Simulation summary

crystal & space group & system & experiment & functional & remark & result \\
\hline
MgMnIn2Br6 & P-1, triclinic & - & - & r2SCAN+U+rVV10 & - & hole effective mass at 12° from [101] 1.7 m_e; hole effective mass at 8° from [110] 2.1 m_e; hole effective mass at 12° from [011] 3.5 m_e \\
La3ScO6 & Ia-3, cubic & - & - & HSE06 hybrid DFT & - & V/N 16.5 Å^3/atom \\
tetragonal lanthanum oxyfluoride & - & F_i center, in the growth limit that most favours this defect & - & r2SCAN with HSE06 band edges & further charges may be stable & defect formation energy of the 0 charge state for E_F at the valence band edge 2.02 eV; defect formation energy of the -1 charge state for E_F at the valence band edge 3.13 eV \\
RbGeBr2F & P21/m, monoclinic & - & - & r2SCAN+rVV10 & - & main component V_zz of the EFG tensor at Rb -2.62 ×10²¹ V/m²; Rb-site field-gradient asymmetry parameter 0.12; magnitude of the Rb quadrupole coupling constant 8.45 MHz; highest Rb NQR frequency 4.23 MHz; main component V_zz of the EFG tensor at Ge -14.6 ×10²¹ V/m²; Ge-site field-gradient asymmetry parameter 0.05 \\
Cs2AgRhCl6 & Fm-3m, cubic & (110) facet & - & r2SCAN meta-GGA & - & γ_surf 0.29 J/m^2 \\
amorphous Si70N30 at 2.320 g/cm³ & - & - & - & r2SCAN+rVV10 & a learned potential made the glass; this method failed its lab check; its conductivities tend to be low & AF thermal conductivity at 600 K 0.874 W/(m·K) \\
Ba2Mg12Pt7 & P-6 & - & - & r2SCAN meta-GGA & - & V/N 20.6 Å^3/atom \\
MgAg7Al4 & P-3m1, trigonal & - & - & r2SCAN meta-GGA & - & 4d-projected electron count per Ag site in the occupied bands 9.8; occupied Ag 4d band center relative to the Fermi level -5.81 eV; 3p-projected electron count per Al site in the occupied bands 2.7; occupied Al 3p band center relative to the Fermi level -3.76 eV \\
MgRh2NiC & P4/mmm, tetragonal & biaxially strained by -1.6% in the (110) plane & - & r2SCAN meta-GGA & - & a-axis lattice constant 4.040 Å; unit-cell edge length c 3.703 Å; crystallographic density D_x 8.267 g/cm3; mean nearest-neighbor separation 2.097 Å; minimum first-shell distance around Mg 2.740 Å; maximum first-shell bond length around magnesium 2.899 Å \\
V2TiReS8 & Pmm2, orthorhombic & - & - & r2SCAN+D3(BJ) & - & frequency of the lowest Γ-point optical mode (negative values denote imaginary frequencies) 31.41 cm-1 \\
LaNiF5 & C2/c, monoclinic & - & - & r2SCAN+U & - & bulk modulus K 84 GPa \\
FeCoNiAl & F-43m & - & - & r2SCAN meta-GGA & - & imaginary part of the dielectric constant due to interband transitions at 0.5 eV 11; imaginary part of the dielectric constant due to interband transitions at 0.75 eV 2.8; imaginary part of the dielectric constant due to interband transitions at 1 eV 0.74; imaginary part of the dielectric constant due to interband transitions at 1.25 eV 2.6; imaginary part of the dielectric constant due to interband transitions at 1.5 eV 9.2; imaginary part of the dielectric constant due to interband transitions at 2 eV 18 \\
Ba7Cl2F12 & P-6, hexagonal & - & - & r2SCAN meta-GGA & - & elastic constant C11 93.6 GPa; elastic constant C12 45.6 GPa; elastic constant C13 39.5 GPa; elastic constant C33 89.4 GPa; elastic constant C44 24.7 GPa \\
CHO & P-1 & - & - & r2SCAN+rVV10 & - & electron DOS mass m_de 3.6 m_e; 300 K effective density of conduction-band states N_C 1.7e+20 cm^-3; energy distance from the lowest conduction band to the next 1.11 eV; effective mass of a hole (m*_h) 6.0 m_e; hole DOS mass m_dh 13 m_e; hole effective density of states (Nv) at room temperature 1.2e+21 cm^-3 \\
Pa2NpO7 & R-3m, rhombohedral & - & - & r2SCAN meta-GGA & - & energy above hull (E_hull) 1 meV per atom; atomisation energy per atom 7.50 eV per atom; crystallographic density D_x 9.96 g/cm3; SOC-corrected formation energy -3.815 eV per atom \\
Rh2O3(II)-type gallium oxide & - & - & Ga2O3 (β, monoclinic, C2/m): static permittivity = 10 & DFT (PBEsol) & - & low-frequency dielectric constant 16.6 \\
SrGaAs & Pnma, orthorhombic & - & - & r2SCAN with spin–orbit coupling & The undoped crystal's own electrons and holes change the coefficient by 10 μV/K or more up to 10²⁰ per cm³ at 300 K, up to 10²⁰ at 600 K and up to 10²⁰ at 900 K, and the second set's often at heavier doping and lower temperature too. Those values hang on the overlap, and on giving electrons and holes the same relaxation time. r2SCAN can close a real gap. HSE06 gives these bands no gap & σ_aa/τ at zero doping and T = 300 K 5.6 ×10¹⁸ per Ω m s; σ_aa/τ at zero doping and T = 600 K 8.3 ×10¹⁸ per Ω m s; σ_aa/τ at zero doping and T = 900 K 12 ×10¹⁸ per Ω m s; σ_bb/τ at zero doping and T = 300 K 30 ×10¹⁸ per Ω m s; σ_bb/τ at zero doping and T = 600 K 39 ×10¹⁸ per Ω m s; σ_bb/τ at zero doping and T = 900 K 54 ×10¹⁸ per Ω m s \\
PtCu2Au6 & C2/m, monoclinic & - & - & r2SCAN meta-GGA & - & imaginary part of the dielectric constant due to interband transitions at 3 eV 8.9; imaginary part of the dielectric constant due to interband transitions at 5 eV 5.2 \\
Mg13Rh & C2/m, monoclinic & - & - & r2SCAN meta-GGA & - & density of states at the Fermi level 0.30 per eV per atom \\
RbSiHSe3 & C2/m, monoclinic & - & - & r2SCAN+rVV10 shifted to the HSE06 gap & - & refractive index n at 24° from [100] (λ = 589 nm) 2.24; refractive index along the b axis at 589 nm 2.29; refractive index n for 589 nm light polarised at 44° to the c axis 2.54 \\
C13H14N2O3 & P-1, triclinic & - & - & r2SCAN+rVV10 & - & 2p-projected electron count per N site in the occupied bands 3.5; occupied N 2p band center relative to the valence band maximum -5.12 eV \\
InBrI2 & P-1, triclinic & at 4 gigapascals & - & HSE06+D3 & - & computed E_g 1.61 eV \\
TbIrSi & Pnma & - & - & r2SCAN meta-GGA & - & Bader partial charge averaged over Tb sites 1.57 e; Bader partial charge averaged over Ir sites -1.69 e; Bader partial charge averaged over Si sites 0.12 e \\
carbon diselenide & P42/mnm, tetragonal & - & - & HLE16 & doubtful & hole eff. mass (directional harmonic avg.) 1.299 m_e \\
BaSi6ON8 & Imm2 & (010) surface, ending in 2 N over N & - & r2SCAN meta-GGA & - & γ_surf 2.31 J/m^2 \\
MgHgGe2P4 & I-4 & -2.4% uniaxial strain along [001] & - & PBEsol+D3 & - & V/N 21.5 Å^3/atom \\
MgICl & C2/m & - & - & r2SCAN+rVV10 & - & hole DOS mass m_dh 3.1 m_e; hole effective density of states (Nv) at room temperature 1.4e+20 cm^-3; energy separation between the two highest valence bands 0.33 eV \\
film of hexagonal BeO(10-10) on rhombohedral RhF3(11-20) & - & - & - & r2SCAN+rVV10 & - & work of separation 1.98 J/m^2; minimum interfacial distance 1.57 Å; interfacial dipole energy -1.20 eV \\
TaNb3V4O20 & Pm, monoclinic & - & - & r2SCAN with spin–orbit coupling & - & r2SCAN+SOC band gap 2.37 eV \\
FrCoO2 & Cmcm & - & - & r2SCAN+U & - & Bader partial charge averaged over Fr sites 0.87 e; Bader partial charge averaged over Co sites 1.39 e; Bader partial charge averaged over O sites -1.13 e \\
HfTi2Ni4As4 & Pm, monoclinic & - & - & r2SCAN meta-GGA & - & ΔE_f -0.77 eV per atom \\
Y3Ni2Si4 & C2/m, monoclinic & - & - & r2SCAN meta-GGA & - & Bader partial charge averaged over Y sites 1.62 e; Bader partial charge averaged over Ni sites -0.67 e; Bader partial charge averaged over Si sites -0.88 e \\